YSc2Pt (space group Cmcm) was studied in r2SCAN meta-GGA, where its unit cell volume (Z = 4) equals 382.2 Å³.
Within r2SCAN+rVV10, C6H8ClNO (space group P21/c, #14) is found to have a unit cell volume of 646.0 Å³, a number of atoms in the cell of 68 and a volume per atom of 9.500 Å³.
CaOs2O6 (space group R32, #155) was studied in r2SCAN meta-GGA, where its cell volume (hexagonal axes, 27 atoms) equals 325.1 Å³.
CuBe2GaSe4 (space group I-42m, #121) was studied in r2SCANh, where its unit-cell volume (16 atoms) equals 309.6 Å³ and its volume per atom equals 19.35 Å³.